DFT results

Compound & Symmetry & Functional & Result \\
\hline
BiRbO$_{2}$ & C2/c & r2SCAN & unit cell volume (Z = 4) 341.8 Å³ \\
Ca$_{3}$BN$_{4}$ & Pmmm & PBEsol & unit cell volume (Z = 1) 114.7 Å³ \\
CdPbSrO$_{4}$ & Pmc2$_{1}$ & r2SCAN & unit cell volume (Z = 4) 397.3 Å³; volume per atom 14.19 Å³ \\
Be$_{2}$Ni$_{3}$Si & P-3m1 & r2SCAN & unit cell volume 56.82 Å³; number of formula units Z 1; volume per atom 9.470 Å³ \\
Co4Al11 & P-1 & r2SCAN & unit cell volume (Z = 1) 202.1 Å³; volume per atom 13.47 Å³ \\
TlKS$_{2}$ & I4/mcm & HSEsol & unit cell volume (Z = 4) 406.9 Å³ \\
Sr3In3N & Cmcm & r2SCAN+rVV10 & unit cell volume 756.0 Å³; number of atoms in the cell 28 \\
HfTi$_{2}$SrO$_{6}$ & R32 & MACE-MPA-0 (machine-learned potential) & unit cell volume (hexagonal axes, 30 atoms) 352.7 Å³; volume per atom 11.76 Å³ \\